Simulation summary

The (0 2 1) surface of C10H14CdN4O4 (P-1) (terminated by N over H) was studied in r²SCAN+rVV10, where its offset of occupied surface levels above the VB edge equals 0.11 eV, its energy of the lowest unoccupied surface state below the CBM equals 0.29 eV and its average surface stress (fxx + fyy)/2 (positive in tension) equals 0.3 N/m. AlB2-type B2Zr was studied in SOGGA, where its density of states within about 0.4 eV of the Fermi energy equals 0.093 states/eV per atom. Within hybrid DFT (HSE06), N_O in melilite-type Ba2Ge2O7Zn (Wyckoff 2c, x = 0, y = 0.5, z = 0.84) is found to have an E_CBM - E(3+/2+) of 4.98 eV, an E(0/−) - E_VBM of 2.13 eV and an E_CBM - E(0/−) of 2.91 eV. Within r²SCAN+rVV10, BaCaMgSb2 (Cmc2_1) (remark: without LO-TO splitting) is found to have a highest-frequency Γ mode without LO–TO splitting of 262 cm⁻¹.